DFT results

- HfV4Mo3 [P4/mmm, tetragonal]: PET-OMat-S (machine-learned potential) bulk modulus B0 180 GPa
- C6H12O2 [P-1], H vacancy, site 2i at 0.13 0.22 0.2: r2SCAN+rVV10 with HSE06 band edges number of unpaired spins in charge state +1 0.00, number of unpaired spins in charge state 0 1, number of unpaired spins in charge state -1 0.00
- LaPdP [P63/mmc, hexagonal], electron transport: HSE06 + spin-orbit coupling thermopower S with 1e+18 carriers/cm³ at 600 K -9 μV/K, thermopower S with 1e+19 carriers/cm³ at 600 K -9 μV/K, thermopower S with 1e+20 carriers/cm³ at 600 K -12 μV/K, thermopower S with 1e+21 carriers/cm³ at 600 K -28 μV/K
- Ag2Mg2TeO6 [C2/m]: r2SCAN E_form -1.59 eV/atom
- Y2RuIrGa4 [Amm2, orthorhombic]: r2SCAN N(EF) 0.70 per eV per atom
- ZrGeO4 [I41/a], interstitial Zr, in the growth that favours it most: r2SCAN with HSE06 band edges (remark: further charges may be stable) formation energy with the Fermi level at midgap 4.57 eV
- Ni2GeF8 [C2/m, monoclinic]: r2SCAN+U Ge–F nearest-neighbor distance 1.79 angstrom, Ni–F nearest-neighbor distance 1.97 angstrom
- KCd(CO3)F [P-6c2, hexagonal]: r2SCAN high-frequency relative permittivity 2.52, ionic contribution to the dielectric constant 5.05, index of refraction 1.59, linear birefringence 0.129, electronic zero-frequency reflectivity R(0) 0.051, electronic polarizability αe 8.12 Å³ per formula unit
- AcAlTeO6 [P-31c, trigonal]: r2SCAN E_form -2.60 eV/atom
- RbTeF5 [Pnma, orthorhombic]: r2SCAN rubidium 4p occupation number per atom 6.0, Rb 4p-band center vs. VBM (occupied states) -7.64 eV, tellurium 5s occupation number per atom 1.6, Te 5s-band center vs. VBM (occupied states) -7.44 eV, tellurium 5p occupation number per atom 1.5, Te 5p-band center vs. VBM (occupied states) -4.45 eV
- Pd6AgAs [C2/m, monoclinic]: r2SCAN interband part of Im ε(ω) at a photon energy of 3 eV 10, interband part of Im ε(ω) at a photon energy of 5 eV 5.8
- In4Sb3P [Cm, monoclinic], -1% uniaxial strain along [001]: HISS calculated direct gap Eg,dir 0.377 eV, strain energy 0.853 meV per atom, uniaxial stress (tension positive) -0.877 GPa
- Co4Ni7Zn [P4/mmm, tetragonal]: r2SCAN calculated density 9.16 g/cc, E_coh 4.45 eV/atom, total DOS at the Fermi energy 0.77 per eV per atom
- Cu6TaNbSe8 [F-43m, cubic], Cu vacancy (VCu): r2SCAN with HSE06 band edges number of unpaired spins in charge state 0 1, number of unpaired spins in charge state -1 0.00
- Y5Ir2Zn [I4/mcm]: r2SCAN plasma frequency 2.55 eV, root-mean-square Fermi velocity 3.00 ×10⁵ m/s, resistivity–mean free path product (ρλ) 24.4 ×10⁻¹⁶ Ω m², smallest principal plasma frequency 2.39 eV, largest principal value of ωp 2.63 eV, electrical resistivity times electron mean free path (ρ·λ) for transport along the best axis 23.4 ×10⁻¹⁶ Ω m²
- Pd2CuZn [Fm-3m, cubic]: r2SCAN interband part of Im ε(ω) at a photon energy of 0.5 eV 17, interband part of Im ε(ω) at a photon energy of 0.75 eV 23, interband part of Im ε(ω) at a photon energy of 1 eV 28, interband part of Im ε(ω) at a photon energy of 1.25 eV 30, interband part of Im ε(ω) at a photon energy of 1.5 eV 24, interband part of Im ε(ω) at a photon energy of 2 eV 17
- CsBi2Br7 [P-1], Pb substituting for Bi (site 2 of 2), 1 in 8: MS0 net spin magnetisation per cell 1.006 μB, largest atomic spin magnetic moment 0.177 μB
- MnHf3Se7 [Pnma, orthorhombic]: r2SCAN+rVV10 G 27 GPa, Young's modulus 67 GPa
- 4H-silicon carbide, Be–As defect pair (BeSi–AsSi): r2SCAN binding energy of the complex (positive = bound) for As_Si[+] + Be_Si[-] → (As_Si–Be_Si)[0] 0.56 eV, binding energy of the complex (positive = bound) for As_Si[+] + Be_Si[2-] → (As_Si–Be_Si)[-] 0.97 eV
- AgCuSbO4 [Imma, orthorhombic]: r2SCAN modulus of the Cu atomic spin moment with SO coupling 0.64 μB, total ms (with SOC) 1.00 μB per formula unit
- Ni6BP2 [P-62m, hexagonal]: r2SCAN ratio of absorption cross-section to particle volume for a small sphere suspended in water at wavelengths of 400 to 700 nm 13 μm²/μm³, ratio of absorption cross-section to particle volume for a small sphere suspended in water at wavelengths of 700 to 1350 nm 4.3 μm²/μm³
- Co2CuGe3 [P4/mmm]: r2SCAN magnetization M 0.00 μB/atom
- Ni2Bi3 [R-3c, rhombohedral]: r2SCAN unscreened Drude plasma frequency ħω_p 4.15 eV, energy of the lowest plasmon mode 15.79 eV, Q_LSP (−ε′/ε″) at 633 nm 0.36, solar-weighted absorptance of an optically thick sample 31 %, light transmittance τv of a 10 nm layer 18 %, energy width ΔE of the hyperbolic window 0.00 eV
- Fm-3m Cu(111) on P-3c1 Mg4Ta2O9(0001): r2SCAN+rVV10 shortest nearest-neighbour distance across the interface 2.49 angstrom, interface dipole Δ 1.37 eV